r2SCAN+rVV10 predicts that La3Te4 (I-43d) has an average net Bader charge per La atom of 1.63 e and an average net Bader charge per Te atom of -1.22 e.

r2SCAN predicts that Sc13Hf3 (Amm2) has an average net Bader charge per Sc atom of 0.64 e and an average net Bader charge per Hf atom of -2.59 e.

r2SCAN gives monoclinic MnS7Y4 (Cm) an average net Bader charge per Y atom of 2.03 e, an average net Bader charge per Mn atom of 1.31 e and an average net Bader charge per S atom of -1.35 e.

r2SCAN+U+rVV10 predicts that monoclinic AgCl4Co (P2/c) has an average net Bader charge per Ag atom of 0.84 e, an average net Bader charge per Co atom of 1.27 e and an average net Bader charge per Cl atom of -0.53 e.

r2SCAN gives monoclinic HfScSe3 (C2/m) an average net Bader charge per Sc atom of 1.71 e, an average net Bader charge per Hf atom of 1.98 e and an average net Bader charge per Se atom of -1.23 e.

r2SCAN+rVV10 predicts that trigonal CdCl6KY (P-31c) has an average net Bader charge per K atom of 0.88 e, an average net Bader charge per Y atom of 2.19 e, an average net Bader charge per Cd atom of 1.24 e and an average net Bader charge per Cl atom of -0.72 e.

r2SCAN+rVV10 gives Ag5Si2Te7 (C2) an average net Bader charge per Ag atom of 0.14 e, an average net Bader charge per Si atom of 0.85 e and an average net Bader charge per Te atom of -0.35 e.

r2SCAN predicts that monoclinic Sc2Zr (C2/m) has an average net Bader charge per Sc atom of 0.89 e and an average net Bader charge per Zr atom of -1.77 e.

r2SCAN gives monoclinic Nd2O6W (C2/c) an average net Bader charge per Nd atom of 2.26 e, an average net Bader charge per W atom of 3.05 e and an average net Bader charge per O atom of -1.26 e.

r2SCAN+rVV10 predicts that triclinic C26H40O2 (P-1) has an average net Bader charge per C atom of 0.08 e, an average net Bader charge per H atom of 0.01 e and an average net Bader charge per O atom of -1.16 e.

r2SCAN+rVV10 predicts that rhombohedral Hg2I6NaRb (R3) has an average net Bader charge per Rb atom of 0.83 e, an average net Bader charge per Na atom of 0.87 e, an average net Bader charge per Hg atom of 0.45 e and an average net Bader charge per I atom of -0.43 e.

r2SCAN gives Ba2AuZn4Ge3 (P-4m2) an average net Bader charge per Ba atom of 1.25 e, an average net Bader charge per Au atom of -0.79 e, an average net Bader charge per Zn atom of 0.15 e and an average net Bader charge per Ge atom of -0.77 e.